Computed values

We ran DFT (r2SCAN) on strontium platinum silicide (SrPtSi₂) in Cmcm and found that its energy above the hull (EAH) is 13 meV atom⁻¹, its atomisation energy per atom is 5.03 eV atom⁻¹, its electronic density of states at the Fermi level N(EF) is 0.40 per eV per atom, its Sommerfeld constant without mass enhancement is 3.72 mJ/(mol K²), its ρ is 7.03 g/cm3 and its formation energy with SOC is -0.824 eV atom⁻¹.
We ran r2SCAN+rVV10 on zinc-blende GaSb in F-43m and found that its phonon entropy at 50 K is 11.4 J/(mol K), its phonon entropy at 100 K is 29.2 J/(mol K), its phonon entropy at 200 K is 57.0 J/(mol K), its phonon entropy at 298 K is 75.6 J/(mol K), its phonon entropy at 600 K is 109.4 J/(mol K) and its phonon entropy at 1000 K is 134.8 J/(mol K). As measured, it has a standard entropy of 76.1 J/(mol K) (298 K).